Calculated properties

Formula; Space group; Theory; Temperature from which it is stable by SCPH as relaxed by a learned potential corrected to PBEsol [K]; Static frequency of the softest cell-doubling phonon at 1200 K (SCPH, PBEsol-corrected potential) [cm-1]; Static SCPH frequency of the lowest Γ-point optical mode at 1200 K with a PBEsol-corrected potential [cm-1]; Static frequency of the lowest zone-center optical phonon, if polar, at 1200 K (SCPH, PBEsol-corrected potential) [cm-1]; SCPH static-limit frequency of the lowest superlattice phonon at 1200 K with a potential corrected to the PBEsol level [cm-1]; S_vib(1200 K) from SCPH with a PBEsol-corrected MLIP [J/(mol K)]
Sm2O2Te; No. 139; self-consistent phonons (a learned potential corrected by PBEsol, on DFT's structure as the potential relaxed it when warm); 0.0; 30; 67; 67; 19; 316.0